Computed values

With r2SCAN, from the optical spectrum, we obtain for θ-CuAl2 a free-carrier plasma frequency ωp of 8.72 eV.
With r2SCAN, from the optical spectrum, we obtain for Mg4Ti2Ta3N9 (P-3m1) a free-carrier plasma frequency ωp of 4.95 eV.